Simulation summary

PBEsol, harmonic run on YAH (yttrium monoaluminate), at: M finished: softest optical mode frequency at q = 0 in GGA-PBEsol (negative if unstable) = 112 cm-1, highest Γ-point phonon frequency without LO-TO splitting (PBEsol) = 849 cm-1, lowest cell-doubling zone-boundary phonon frequency from PBEsol (imaginary frequencies given as negative) = -107 cm-1, largest imaginary phonon frequency from PBEsol (shown as negative, 0 if none) = -115 cm-1, PBEsol highest phonon frequency ω_max = 849 cm-1, lowest phonon frequency at the M point (PBEsol, negative values denote imaginary modes) = -107 cm-1
PBEsol, harmonic run on Be8 Si4 Te3 Zr9 (#189) finished: softest optical mode frequency at q = 0 in GGA-PBEsol (negative if unstable) = 115 cm-1, highest Γ-point phonon frequency without LO-TO splitting (PBEsol) = 701 cm-1, lowest cell-doubling zone-boundary phonon frequency from PBEsol (imaginary frequencies given as negative) = 66 cm-1, largest imaginary phonon frequency from PBEsol (shown as negative, 0 if none) = 0 cm-1, PBEsol highest phonon frequency ω_max = 701 cm-1, ⟨ωph⟩ from PBEsol = 310 cm-1
PBEsol, harmonic run on K2 O5 Sr1 W1 (#129) finished: softest optical mode frequency at q = 0 in GGA-PBEsol (negative if unstable) = -25 cm-1, highest Γ-point phonon frequency without LO-TO splitting (PBEsol) = 867 cm-1, lowest cell-doubling zone-boundary phonon frequency from PBEsol (imaginary frequencies given as negative) = -72 cm-1, largest imaginary phonon frequency from PBEsol (shown as negative, 0 if none) = -72 cm-1, PBEsol highest phonon frequency ω_max = 889 cm-1
PBEsol, harmonic run on H3 La1 Pd1 (#221) finished: softest optical mode frequency at q = 0 in GGA-PBEsol (negative if unstable) = 81 cm-1, highest Γ-point phonon frequency without LO-TO splitting (PBEsol) = 1004 cm-1, lowest cell-doubling zone-boundary phonon frequency from PBEsol (imaginary frequencies given as negative) = 68 cm-1, largest imaginary phonon frequency from PBEsol (shown as negative, 0 if none) = 0 cm-1, PBEsol highest phonon frequency ω_max = 1113 cm-1, ⟨ωph⟩ from PBEsol = 501 cm-1
PBEsol, harmonic run on LaF3 (lanthanum(III) fluoride) (#59) finished: softest optical mode frequency at q = 0 in GGA-PBEsol (negative if unstable) = 66 cm-1, highest Γ-point phonon frequency without LO-TO splitting (PBEsol) = 456 cm-1, lowest cell-doubling zone-boundary phonon frequency from PBEsol (imaginary frequencies given as negative) = -68 cm-1, largest imaginary phonon frequency from PBEsol (shown as negative, 0 if none) = -68 cm-1, PBEsol highest phonon frequency ω_max = 489 cm-1
PBEsol, harmonic run on Ge2 Lu1 Pd2 (#139), element: Ge finished: softest optical mode frequency at q = 0 in GGA-PBEsol (negative if unstable) = 85 cm-1, highest Γ-point phonon frequency without LO-TO splitting (PBEsol) = 290 cm-1, lowest cell-doubling zone-boundary phonon frequency from PBEsol (imaginary frequencies given as negative) = 41 cm-1, largest imaginary phonon frequency from PBEsol (shown as negative, 0 if none) = 0 cm-1, PBEsol highest phonon frequency ω_max = 298 cm-1, ⟨ωph⟩ from PBEsol = 137 cm-1
PBEsol, harmonic run on C1 N4 Th2 (#2) finished: softest optical mode frequency at q = 0 in GGA-PBEsol (negative if unstable) = 117 cm-1, highest Γ-point phonon frequency without LO-TO splitting (PBEsol) = 1962 cm-1, lowest cell-doubling zone-boundary phonon frequency from PBEsol (imaginary frequencies given as negative) = 35 cm-1, largest imaginary phonon frequency from PBEsol (shown as negative, 0 if none) = 0 cm-1, PBEsol highest phonon frequency ω_max = 2034 cm-1, ⟨ωph⟩ from PBEsol = 432 cm-1
PBEsol, harmonic run on Cl4 Cu1 Na2 Rb1 (#63), element: Cu finished: softest optical mode frequency at q = 0 in GGA-PBEsol (negative if unstable) = -26 cm-1, highest Γ-point phonon frequency without LO-TO splitting (PBEsol) = 258 cm-1, lowest cell-doubling zone-boundary phonon frequency from PBEsol (imaginary frequencies given as negative) = -5 cm-1, largest imaginary phonon frequency from PBEsol (shown as negative, 0 if none) = -26 cm-1, PBEsol highest phonon frequency ω_max = 261 cm-1
PBEsol, harmonic run on MgRh2Al (Fm-3m) finished: softest optical mode frequency at q = 0 in GGA-PBEsol (negative if unstable) = 194 cm-1, highest Γ-point phonon frequency without LO-TO splitting (PBEsol) = 346 cm-1, lowest cell-doubling zone-boundary phonon frequency from PBEsol (imaginary frequencies given as negative) = 128 cm-1, largest imaginary phonon frequency from PBEsol (shown as negative, 0 if none) = 0 cm-1, PBEsol highest phonon frequency ω_max = 378 cm-1, ⟨ωph⟩ from PBEsol = 230 cm-1
PBEsol, harmonic run on SrAu2Si2 (I4/mmm), element: Au finished: softest optical mode frequency at q = 0 in GGA-PBEsol (negative if unstable) = 59 cm-1, highest Γ-point phonon frequency without LO-TO splitting (PBEsol) = 393 cm-1, lowest cell-doubling zone-boundary phonon frequency from PBEsol (imaginary frequencies given as negative) = 52 cm-1, largest imaginary phonon frequency from PBEsol (shown as negative, 0 if none) = 0 cm-1, PBEsol highest phonon frequency ω_max = 395 cm-1, ⟨ωph⟩ from PBEsol = 157 cm-1
PBEsol, harmonic run on CoP2 (cobalt diphosphide) (#58) finished: softest optical mode frequency at q = 0 in GGA-PBEsol (negative if unstable) = 220 cm-1, highest Γ-point phonon frequency without LO-TO splitting (PBEsol) = 470 cm-1, lowest cell-doubling zone-boundary phonon frequency from PBEsol (imaginary frequencies given as negative) = -224 cm-1, largest imaginary phonon frequency from PBEsol (shown as negative, 0 if none) = -224 cm-1, PBEsol highest phonon frequency ω_max = 478 cm-1
PBEsol, harmonic run on Ba2 O6 Pd1 Zr1 (#225) finished: softest optical mode frequency at q = 0 in GGA-PBEsol (negative if unstable) = 116 cm-1, highest Γ-point phonon frequency without LO-TO splitting (PBEsol) = 752 cm-1, lowest cell-doubling zone-boundary phonon frequency from PBEsol (imaginary frequencies given as negative) = 88 cm-1, largest imaginary phonon frequency from PBEsol (shown as negative, 0 if none) = 0 cm-1, PBEsol highest phonon frequency ω_max = 760 cm-1, ⟨ωph⟩ from PBEsol = 306 cm-1
PBEsol, harmonic run on Al3VO7 (R3m) finished: softest optical mode frequency at q = 0 in GGA-PBEsol (negative if unstable) = 25 cm-1, highest Γ-point phonon frequency without LO-TO splitting (PBEsol) = 1041 cm-1, lowest cell-doubling zone-boundary phonon frequency from PBEsol (imaginary frequencies given as negative) = 61 cm-1, largest imaginary phonon frequency from PBEsol (shown as negative, 0 if none) = 0 cm-1, PBEsol highest phonon frequency ω_max = 1085 cm-1, ⟨ωph⟩ from PBEsol = 452 cm-1